{"compound": "CoScZn2", "space_group": "Cmcm, orthorhombic", "method": "r²SCAN", "largest spin moment within a sphere [μB]": 1.21}
{"compound": "CaFeO12P3Ti", "space_group": "R3c, rhombohedral", "method": "r²SCAN+U", "largest spin moment within a sphere [μB]": 4.03, "mean spin splitting in the top 1 eV of filled states [eV]": 0.006, "mean spin splitting in the bottom 1 eV of empty states [eV]": 0.003, "best other order less best altermagnet [meV per magnetic atom]": 6.1}
{"compound": "Ag2Cl6Hg", "space_group": "P21/c, monoclinic", "method": "r²SCAN+rVV10", "largest spin moment within a sphere [μB]": 0.20}
{"compound": "Co3Ga2La", "space_group": "P6/mmm, hexagonal", "method": "r²SCAN", "largest spin moment within a sphere [μB]": 1.81}
{"compound": "CrPd6Ta", "space_group": "P4/mmm, tetragonal", "method": "r²SCAN", "largest spin moment within a sphere [μB]": 3.55}
{"compound": "Br6CsMn2Rb", "space_group": "C2/c, monoclinic", "method": "r²SCAN+U+rVV10", "largest spin moment within a sphere [μB]": 4.40, "best other order less best altermagnet [meV per magnetic atom]": -0.1}
{"compound": "FeIrRuW", "space_group": "Pmmm, orthorhombic", "method": "r²SCAN", "largest spin moment within a sphere [μB]": 2.63}
{"compound": "HfZr2Co4As4", "space_group": "Pm", "method": "r²SCAN", "largest spin moment within a sphere [μB]": 1.45}